DFT results

According to r²SCAN+rVV10, CoAuTe4 [P2/m] has a states at Fermi level with spin-orbit coupling of 0.27 per eV per atom.
At the r²SCAN+U level, PbMn3(PO4)3 [Imma] shows a mean electron mass of 1.30 m_e.